PBE+D3(BJ) predicts that SeTe2Zn3 in No. 156 has a unit-cell volume (6 atoms) of 158.0 Å³.
r2SCANh gives N4O8Ta4TiZr in No. 2 a unit-cell volume (36 atoms) of 383.0 Å³ and a volume per atom of 10.64 Å³.
DFT (LDA) predicts that MoSe4W in No. 187 has a unit-cell volume of 116.3 Å³, a number of atoms in the cell of 6 and a volume per atom of 19.39 Å³.
DFT (LDA) predicts that CdCl2F2K2 in No. 123 has a unit-cell volume (Z = 1) of 167.9 Å³.
r2SCAN+rVV10 predicts that AgIn5Se8 in No. 5 has a unit-cell volume (28 atoms) of 793.0 Å³ and a volume per atom of 28.32 Å³.
DFT-PBEsol predicts that TaN in P63/mmc has a unit-cell volume (Z = 2) of 41.75 Å³.
PBE+U predicts that As4Eu2Sr in No. 43 has a unit-cell volume (Z = 8) of 1594 Å³.
SevenNet-0 (machine-learned potential) predicts that Cl6GeSnTl2 in No. 6 has a unit-cell volume of 333.7 Å³ and a number of atoms in the cell of 10.
DFT-r2SCAN predicts that Sr3Ag7Ge4 in C2/m has a unit-cell volume of 608.7 Å³ and a number of formula units Z of 2.
DFT-PBEsol predicts that Ca3Cd2Ge4 in C2/m has a unit-cell volume (18 atoms) of 408.0 Å³ and a volume per atom of 22.66 Å³.
DFT-r2SCAN predicts that ErMn2 in P63/mmc has a unit-cell volume (Z = 4) of 233.4 Å³.
DFT-r2SCAN predicts that InMg2Pd4Y in No. 166 has a unit-cell volume (hexagonal axes) of 424.8 Å³ and a number of atoms in the cell of 24.